{"compound": "Mg2Zn2SiN4", "space_group": "Pbca", "method": "r²SCAN+rVV10", "total spin moment [μB per formula unit]": 0.00}
{"compound": "MgAl2Te4", "space_group": "P6_3mc, #186", "method": "rev-vdW-DF2", "total spin moment [μB per formula unit]": 0.00}
{"compound": "KHS (potassium bisulfide)", "space_group": "P4/nmm, #129", "method": "r²SCAN", "total spin moment [μB per formula unit]": 0.00}
{"compound": "(ClO2)PF6", "space_group": "C2/c, #15", "method": "r²SCAN+rVV10", "total spin moment [μB per formula unit]": 0.00}
{"compound": "Hf8ON2", "space_group": "C2/m, #12", "method": "r²SCAN", "total spin moment [μB per formula unit]": 0.00}
{"compound": "W4Be2C5", "space_group": "R-3m", "method": "r²SCAN", "total spin moment [μB per formula unit]": 0.00}
{"compound": "Ag2MgSiTe4", "space_group": "I-42m", "method": "r²SCAN+rVV10", "total spin moment [μB per formula unit]": 0.00}
{"compound": "Mn2Fe3Co2", "space_group": "Cm", "method": "r²SCAN", "remark": "another spin order may be lower", "total spin moment [μB per formula unit]": 18.72}
{"compound": "shandite-type Co3Sn2S2", "method": "TASK", "total spin moment [μB per formula unit]": 3.33}
{"compound": "Mg4OsN4", "space_group": "P-43m, #215", "method": "GGA-PBEsol", "remark": "doubtful; another spin order may be lower", "total spin moment [μB per formula unit]": 1.71}
{"compound": "MnFePt6", "space_group": "Fm-3m, #225", "method": "GGA-PBEsol", "remark": "another spin order may be lower", "total spin moment [μB per formula unit]": 8.78}
{"compound": "K2TeO3 (potassium tellurate(IV))", "space_group": "P-3, #147", "method": "r²SCAN+rVV10", "total spin moment [μB per formula unit]": 0.00}
{"compound": "Na2AuH3", "space_group": "R-3m, #166", "method": "r²SCAN", "total spin moment [μB per formula unit]": 0.00}
{"compound": "Y11Al20VO48", "space_group": "F222, #22", "method": "r²SCAN", "remark": "the magnetic order is undecided", "total spin moment [μB per formula unit]": 2.00}
{"compound": "Cd2ZnPSCl", "space_group": "Cc, #9", "method": "r²SCAN", "total spin moment [μB per formula unit]": 0.00}
{"compound": "AgCu2IrCl8", "space_group": "P-1", "method": "r²SCAN", "total spin moment [μB per formula unit]": 0.00}
{"compound": "MnV5O6", "space_group": "C2/m", "method": "PBE+U", "remark": "the magnetic order is undecided", "total spin moment [μB per formula unit]": 0.00}
{"compound": "2H delafossite AuAlO2", "method": "r²SCAN", "total spin moment [μB per formula unit]": 0.00}
{"compound": "Tl2Zn3Te4", "space_group": "P-3m1, #164", "method": "r²SCAN", "total spin moment [μB per formula unit]": 0.00}
{"compound": "Li3CrF6", "space_group": "R3, #146", "method": "r²SCAN+U", "remark": "the magnetic order is undecided", "total spin moment [μB per formula unit]": 3.0}
{"compound": "Zr2CoP", "space_group": "Pmmn", "method": "r²SCAN", "total spin moment [μB per formula unit]": 0.00}
{"compound": "BeB23As23Te", "space_group": "P3m1", "method": "r²SCAN+rVV10", "total spin moment [μB per formula unit]": 0.00}
{"compound": "Cu3O2(ClO4)2", "space_group": "R-3m, #166", "method": "r²SCAN+rVV10", "remark": "the magnetic order is undecided", "total spin moment [μB per formula unit]": 3.0}
{"compound": "Ba2Sr3(BO3)3Cl", "space_group": "C222_1, #20", "method": "r²SCAN", "total spin moment [μB per formula unit]": 0.00}